La2Nd2O4Se3 (Amm2); r2SCAN shifted to the HSE06 gap; refractive index n<sub>a</sub> at 589 nm: 4.50; refractive index along the b axis at 589 nm: 2.40; refractive index n<sub>c</sub> at 589 nm: 2.31
L10 CuAu (P4/mmm); r2SCAN (remark: metallic, and in good metals electrons carry most of the heat); ratio of bulk to shear moduli (K/G): 5.58; compressional wave velocity: 3.63 km s⁻¹; transverse sound velocity: 1.38 km s⁻¹; Debye velocity: 1.56 km s⁻¹; Debye temperature: 191 K; minimum lattice thermal conductivity: 0.60 W/(m·K)
ZnNi<sub>3</sub>S<sub>4</sub> (P3m1, trigonal); r2SCAN+rVV10; ΔE<sub>f</sub>: -0.53 eV atom⁻¹
C<sub>10</sub>H<sub>8</sub>N<sub>2</sub>O<sub>4</sub>Zn (P-1, triclinic); r2SCAN+rVV10; energy above the convex hull: 327 meV per atom; E<sub>coh</sub>: 5.00 eV atom⁻¹; ρ<sub>calc</sub>: 1.98 g/cc
RbFe<sub>2</sub>S<sub>3</sub> (Cmcm, orthorhombic); r2SCAN; mean Rb Bader volume: 28.5 Å³; mean Fe Bader volume: 11.7 Å³; mean S Bader volume: 31.1 Å³
CrPtGa (Cm, monoclinic); r2SCAN; cell volume per atom: 14.6 Å3/atom
Hf3N2 (R-3c); r2SCAN; imaginary dielectric function ε<sub>2</sub> (interband only) at 3 eV: 9.8; imaginary dielectric function ε<sub>2</sub> (interband only) at 5 eV: 6.5
F-43m CuCl(111)A on P-3m1 SnSe2(0001); r2SCAN+rVV10 with HSE06 band edges; valence band offset of the film with respect to the substrate: 0.17 eV; conduction band offset of the film with respect to the substrate: 1.27 eV
Cu<sub>2</sub>NiSbS<sub>4</sub> (I-42m, tetragonal); r2SCAN; principal component of the electric field gradient at the sulfur site: 12.8 ×10²¹ V/m²; electric field gradient asymmetry η at the sulfur nucleus: 0.14; magnitude of the S quadrupole coupling constant: 21.4 MHz; highest S NQR frequency: 10.7 MHz
C6H16ClN (P31c); r2SCAN+rVV10; m<sub>e</sub>* (∥ ab): 4.6 m_0; m<sub>e</sub>*[001]: 2.8 m_0
Li<sub>2</sub>C<sub>2</sub> (dilithium acetylide) (Immm, orthorhombic); r2SCAN; elongation of the equilibrium crystal habit: 1.39; flatness of the Wulff polyhedron: 1.12; percentage of total facet area from the dominant form in the equilibrium morphology: 60 %; area-averaged γ of the equilibrium crystal shape (ECS): 0.40 J m⁻²; energy of formation for a particle 5 nanometres in size: -0.036 eV atom⁻¹; sphericity of the equilibrium crystal shape: 0.83
Tl3AsSe3 (R3m), at 1.5 GPa; HSE06; lowest q = 0 optical phonon frequency ν<sub>opt</sub> (minus sign if imaginary): 17.31 1/cm
cubic barium difluoride (Fm-3m, cubic), (331) surface, terminated by F over Ba, from the bulk band edges; HSE06; surface electron affinity χ: -0.39 eV
CoSn(PO<sub>4</sub>)<sub>2</sub> (P2<sub>1</sub>/m, monoclinic); r2SCAN+U; electron band mass: 0.63 m_0
VWS3Se (#156), (0001) biaxial strain, ε_∥ = +1.5%, ε_⊥ = 0; r2SCAN+D3(BJ) (remark: without LO-TO splitting); maximum zone-center phonon frequency (no LO-TO splitting): 427 1/cm
Mg<sub>3</sub>AgAl<sub>3</sub>Ge<sub>2</sub> (P-62m, hexagonal); r2SCAN; ΔE<sub>f</sub>: -0.15 eV atom⁻¹
La2Zn3InAl4 (P-4m2); r2SCAN; volume-specific absorption cross-section σ<sub>abs</sub>/V of a small sphere in H₂O (400–700 nm): 11 μm²/μm³; volume-specific absorption cross-section σ<sub>abs</sub>/V of a small sphere in H₂O (700–1350 nm): 4.1 μm²/μm³
Zr<sub>3</sub>Al (I4/mmm, tetragonal); r2SCAN, harmonic; r2SCAN frequency of the lowest optical mode at Γ (negative values denote imaginary frequencies): 126 1/cm; highest Γ-point phonon frequency without LO-TO splitting (r2SCAN): 267 1/cm; lowest r2SCAN phonon frequency at zone-boundary points q = G/2 (negative if imaginary): 82 1/cm; phonon ω<sub>min</sub> (r2SCAN, negative if imaginary, else 0): 0 1/cm; highest r2SCAN phonon frequency: 273 1/cm; average phonon frequency ⟨ω⟩ calculated with r2SCAN: 165 1/cm
CuTiS<sub>2</sub> (P6<sub>3</sub>/mmc, hexagonal); r2SCAN+rVV10 (remark: the magnetic order is undecided); magnetic moment per atom: 0.25 μ_B/atom
RuCo2Ni2 (R-3m); r2SCAN (remark: without LO-TO splitting); maximum zone-center phonon frequency (no LO-TO splitting): 286 1/cm
Bi<sub>2</sub>NiTiO<sub>6</sub> (P2<sub>1</sub>/c, monoclinic); r2SCAN+U; absolute local spin moment on Ni including SOC: 1.70 μ_B
Lu<sub>3</sub>ScO<sub>6</sub> (R-3, rhombohedral), O monovacancy (V<sub>O</sub>), on the 18f position with (x, y, z) = (0.03, 0.21, 0.4); r2SCAN with HSE06 band edges; trap level E<sub>t</sub> − E<sub>v</sub> (−/2−): 5.91 eV; trap depth E<sub>c</sub> − E<sub>t</sub> (−/2−): 0.05 eV
Ti<sub>2</sub>FeRhSb<sub>2</sub> (R3m, rhombohedral), (0001) surface, terminated by Ti over Rh and, on the other side, terminated by Sb over Fe; r2SCAN; avg. surface energy γ<sub>s</sub>: 1.57 J m⁻²; isotropic part of the mean tensile surface stress: 0.1 N/m
Si<sub>2</sub>N<sub>2</sub>O (disilicon dinitride oxide) (Cmc2<sub>1</sub>, orthorhombic), Al–Al defect pair (Al<sub>Si</sub>–Al<sub>Si</sub>); HSE06; total magnetic moment in charge state +1: 3 μ_B; total magnetic moment in charge state 0: 2 μ_B; total magnetic moment in charge state -1: 1 μ_B; total magnetic moment in charge state -2: 0 μ_B